Computed values

Crystal; Space group; Case; Functional; Remark; Result
GeBr4 (germanium(IV) bromide); I-42m, #121; P = 3 GPa; r2SCAN+D3(BJ); doubtful; harmonic mean of the directional hole effective masses 0.817 m_e
Ba2O4V; I4/mmm, #139; -; r2SCAN; -; "cell length a 4.034 Å; unit-cell edge length c 13.05 Å; mass per unit volume 6.095 g cm⁻³; mean nearest-neighbor separation 2.163 Å; shortest interatomic distance 1.885 Å"
Au8PdSn2; Immm, #71; -; r2SCAN; -; total DOS at the Fermi energy calculated with SOC 0.36 per eV per atom
LiS2Y; P2/m, #10; -; WC; doubtful: it includes the strain energy of another functional's geometry; formation energy -1.89 eV atom⁻¹
LiH9C5O2; P21/c, #14; -; r2SCAN+rVV10; -; "mass per unit volume 1.25 g cm⁻³; E_hull (compound itself excluded from the hull) 51 meV per atom; cohesive energy per atom 4.49 eV atom⁻¹"
Ag2BaGeS3Te; P1, #1; -; r2SCAN+rVV10; -; "average atomic basin volume of silver from Bader analysis 21.5 Å3; average atomic basin volume of barium from Bader analysis 26.9 Å3; average atomic basin volume of germanium from Bader analysis 14.0 Å3; average atomic basin volume of tellurium from Bader analysis 36.5 Å3; average atomic basin volume of sulfur from Bader analysis 27.5 Å3"
TaV4Al3; Pmmm; -; r2SCAN; The state that began with all its spins parallel has lost its moments, and lies 49 meV per spin above this order in r2SCAN, which is far less than parallel spins do in the model. So its spins don't follow the model, and none of these values can be relied on; "antiferromagnetic-to-paramagnetic transition temperature 764 K; magnetic transition temperature (MFA) 1130 K; Curie–Weiss temperature -890 K; energy span of the magnon dispersion 575 meV; maximum spin-wave velocity 130 km s⁻¹; magnon velocity (minimum) 85 km s⁻¹"
C4O3Zr8; C2/m, #12; -; r2SCAN; -; "hyperbolic bandwidth 0.00 eV; interband ε2 averaged over 800–2500 nm 35"
gallium antimonide-I; -; self-trapped hole; r2SCAN+rVV10; no self-trapped carrier was found; trapping energy E_trap 0.00 eV
RbOsOBr4; C2/m; on the lattice of KOsOBr4; TASK; -; calculated Eg 0.00 eV
YGaTe2; Amm2; -; r2SCAN; -; ΘD (elastic) 261.5 K
Cd5OS4; I-4m2; O vacancy, in the growth that favours it most; r2SCAN with HSE06 band edges; further charges may be stable; "formation energy (charge +2, Fermi level at VBM) -2.18 eV; formation energy (charge 0, Fermi level at VBM) 0.62 eV"
spinel magnesium manganite; I41/amd, #141; -; r2SCAN+U; -; "first moment of the normalized magnesium partial phonon density of states 338 1/cm; first moment of the normalized manganese partial phonon density of states 280 1/cm; first moment of the normalized oxygen partial phonon density of states 448 1/cm"
Si3GeS4; Cm; -; HSE06+D3(BJ); -; "harmonic mean of the directional hole effective masses 0.292 m_e; maximum phonon frequency at Γ (simulation cell) 600.9 1/cm; mixing energy relative to SiS and GeS in the Cmc21 structure 1.068 meV per atom"
C3Ta2Ti; P4/nmm, #129; -; r2SCAN; -; "mass per unit volume 11.40 g cm⁻³; mean nearest-neighbor separation 2.169 Å; cell length a 3.134 Å; unit-cell edge length c 13.22 Å; ⟨d⟩ from the Ti site to its 6 NNs 2.198 Å"
Y3Fe2Si4; C2/m; -; r2SCAN; -; worst-axis resistivity scaling figure of merit ρ0 × λ 74.4 ×10⁻¹⁶ Ω m²
InGa3Sn; P-1; -; r2SCAN; -; worst-axis resistivity scaling figure of merit ρ0 × λ 12.2 ×10⁻¹⁶ Ω m²
I4/mmm Gd2BiO2(101) on Cmcm BaPdS2(010); -; -; r2SCAN+rVV10; -; "d_min (film–substrate) 2.61 Å; interface dipole potential -0.23 eV"
K2S3 (potassium trisulfide); Cmc21, #36; -; r2SCAN+rVV10 and r2SCAN; -; "maximum longitudinal piezoelectric coefficient e33* 0.13 C/m2; longitudinal d_max 3.8 pC/N; maximum shear piezoelectric charge constant 11.1 pC/N; absolute hydrostatic piezoelectric constant dh 2.6 pC/N; max. longitudinal piezo voltage constant g 61.7 mV m/N; max. coupling kt² 0.6 %"
B6RuTb2; Pbam, #55; (0 4 1) surface plane, B-terminated, with 2 B beneath; r2SCAN; -; Δz of surface B (positive away from the slab center) -0.24 Å
AlNbTi; Pnma, #62; -; r2SCAN; -; "lightness (L*) 80; redness (a*) 0.00; CIELAB yellow-blue coordinate b* 1; C* 1"
BiLi2Se6Ta; R-3, #148; -; r2SCAN; -; volume per atom 23.7 Å³ per atom
C10H6Te2; P-1, #2; -; r2SCAN+rVV10 shifted to the HSE06 gap; -; "calculated absorption onset energy minus bandgap 0.16 eV; lowest photon energy with direct absorption coefficient α_dir ≥ 10 μm⁻¹ 3.01 eV; direct optical absorption coefficient α at λ = 589 nm 0.00 per μm; maximum theoretical PV efficiency for a 0.5-micrometer-thick absorber (direct absorption only) 6.8 %"
EuSi2Zn2; I4/mmm, #139; -; r2SCAN; -; "principal EFG component Vzz at the Eu site 4.43 ×10²¹ V/m²; quadrupole asymmetry parameter for europium 0.00; magnitude of e²qQ/h at the Eu site 96.7 MHz; highest nuclear quadrupole resonance frequency of europium 29.0 MHz; principal EFG component Vzz at the Zn site -2.98 ×10²¹ V/m²; quadrupole asymmetry parameter for zinc 0.00"
RhSe2Y3; Immm, #71; -; r2SCAN; -; "average atomic basin volume of yttrium from Bader analysis 15.9 Å3; average atomic basin volume of rhodium from Bader analysis 33.6 Å3; average atomic basin volume of selenium from Bader analysis 32.0 Å3"
Mg4Rh2Y; P42/mnm, #136; -; r2SCAN; -; formation energy -0.39 eV atom⁻¹
N2NbV; Imm2, #44; -1.2% uniaxial deformation along [001]; WC; -; density of electronic states g(E) within roughly 0.2 eV on either side of the Fermi level 0.149 states/eV per atom
Pt2Si/AlN(000-1) interface; -; -; r2SCAN with HSE06 band edges; this method failed its lab check; "φBn 2.27 eV; φBp 3.33 eV"
ordered In0.125Al0.875N; Cm, #8; -; r2SCAN; signs depend on the cell's orientation; "piezoelectric stress coefficient e11 1.35 C/m2; piezoelectric stress coefficient e12 -0.57 C/m2; piezoelectric stress coefficient e13 -0.57 C/m2; piezoelectric stress coefficient e15 0.01 C/m2; piezoelectric stress coefficient e24 0.15 C/m2; piezoelectric stress coefficient e26 -0.33 C/m2"
Ti2Ag5B2; P-3m1; -; r2SCAN; -; net spin moment 0.00 μB/atom
SrTaF7; P21/m; -; r2SCAN; -; static relative permittivity 8.3
AgF5Rh; C2/c, #15; -; r2SCAN; -; net spin moment 0.14 μB/atom